When Hf2CoNiSi2 (R3m, #160) is calculated with PET-OMat-S (machine-learned potential), the unit cell volume (hexagonal axes) is 289.1 Å³ and the number of formula units Z is 3.
We ran vdW-DF-cx on Sc2FeAl4Sn2 (I4/mmm, #139) and found that its volume of the conventional unit cell is 335.9 Å³ and its number of formula units Z is 2.
We ran PBEsol on CuPt-ordered Ga2PAs (R3m, #160) and found that its cell volume V (hexagonal axes, 12 atoms) is 256.1 Å³.
When Rb2ZrTiS5 (Cmc2_1, #36) is calculated with r²SCAN+rVV10, the cell volume (Z = 4) is 994.0 Å³.
When PdPt7Zn3 (Cm, #8) is calculated with PET-OMAD-S (machine-learned potential), the volume of the conventional unit cell (Z = 2) is 319.2 Å³.
We ran rev-vdW-DF2 on ZrHf3S4Se4 (P3m1) and found that its cell volume V is 285.4 Å³, its number of formula units Z is 1 and its volume per atom is 23.78 Å³.
When half-Heusler YPdSb (F-43m) is calculated with r²SCAN+rVV10, the volume of the unit cell (12 atoms) is 280.8 Å³ and the volume per atom is 23.40 Å³.
We ran r²SCAN on Mg3Ta2N4 (Cm, #8) and found that its unit-cell volume is 1244 Å³, its number of atoms in the cell is 108 and its volume per atom is 11.52 Å³.
When Al3Ni2 (P4/mmm, #123) is calculated with PBE, the conventional cell volume (Z = 2) is 131.0 Å³.
We ran PET-OMat-S (machine-learned potential) on YZn3Al2 (Cmmm, #65) and found that its cell volume is 214.4 Å³, its number of atoms in the cell is 12 and its volume per atom is 17.86 Å³.
When TiNbO4 (Cmmm, #65) is calculated with PET-OMat-S (machine-learned potential), the cell volume V is 138.0 Å³, the number of atoms in the cell is 12 and the volume per atom is 11.50 Å³.
When SnPb2S3 (Immm) is calculated with PET-MAD-S 1.6 (machine-learned potential), the unit cell volume is 313.6 Å³ and the number of atoms in the cell is 12.
When CoAg (R-3m) is calculated with MACE-MPA-0 (machine-learned potential), the volume of the unit cell (hexagonal axes, Z = 3) is 87.85 Å³ and the volume per atom is 14.64 Å³.
When K4AgMg3F12 (Im-3m, #229) is calculated with r²SCAN, the volume of the conventional unit cell (Z = 2) is 543.2 Å³ and the volume per atom is 13.58 Å³.
When VAgGa (P4/nmm, #129) is calculated with PET-MAD-S 1.6 (machine-learned potential), the unit cell volume is 91.11 Å³ and the number of atoms in the cell is 6.
We ran r²SCAN+D3(BJ) on InAl2Sb3 (Imm2, #44) and found that its cell volume (Z = 2) is 368.9 Å³.
We ran SOGGA on LaB2C (R-3m, #166) and found that its cell volume V (hexagonal axes) is 448.9 Å³ and its number of atoms in the cell is 36.
When FeCoNi2 (F-43m, #216) is calculated with SevenNet-0 (machine-learned potential), the unit cell volume is 175.7 Å³ and the number of formula units Z is 4.
When Ge2MnTe4 (C2/m, #12) is calculated with PBEsol, the unit cell volume is 360.9 Å³ and the number of atoms in the cell is 14.
We ran PET-OMat-S (machine-learned potential) on Ti3Mo3CN5 (P3m1, #156) and found that its unit cell volume (Z = 1) is 119.6 Å³.
We ran r²SCAN on RbBa2TaO5 (Immm, #71) and found that its unit cell volume (18 atoms) is 320.5 Å³ and its volume per atom is 17.81 Å³.
We ran SevenNet-0 (machine-learned potential) on TiCu (C2/m, #12) and found that its volume of the unit cell is 293.4 Å³, its number of atoms in the cell is 20 and its volume per atom is 14.67 Å³.
When HfTi2C3 (P-3m1, #164) is calculated with PET-OMat-S (machine-learned potential), the unit cell volume (6 atoms) is 66.05 Å³.
We ran r²SCAN on In5P4As (R3m) and found that its unit-cell volume (hexagonal axes, 30 atoms) is 788.7 Å³.
When NaScNb2O6 (P4/mmm, #123) is calculated with PBE, the volume of the conventional unit cell (10 atoms) is 126.1 Å³.
We ran PBEsol on In3BN4 (P-6m2, #187) and found that its cell volume V (8 atoms) is 106.6 Å³.
When Co3H (P6_322, #182) is calculated with r²SCAN, the unit cell volume is 67.60 Å³ and the number of atoms in the cell is 8.
When CdGa4Sb4Te (R3m, #160) is calculated with PBEsol, the volume of the conventional unit cell (hexagonal axes) is 887.6 Å³, the number of atoms in the cell is 30 and the volume per atom is 29.59 Å³.
We ran GFN1-xTB (tight binding) on GaAl3P3Sb (R3m, #160) and found that its cell volume V (hexagonal axes) is 539.5 Å³, its number of formula units Z is 3 and its volume per atom is 22.48 Å³.
We ran r²SCAN on K2MgGeSe2S2 (C2, #5) and found that its volume of the unit cell (Z = 2) is 409.9 Å³.
When InGaAl2N4 (P-42m) is calculated with PBEsol, the volume of the unit cell is 94.61 Å³ and the number of atoms in the cell is 8.
When PdAuAgIn (I-4m2, #119) is calculated with r²SCAN+SOC, the unit cell volume (8 atoms) is 138.6 Å³.